{"compound": "Cd3HgS4", "space_group": "Cm", "method": "GGA-PBEsol", "avg. distance from Cd to its 4 NNs [Å]": 2.528, "avg. distance from Hg to its 4 NNs [Å]": 2.546}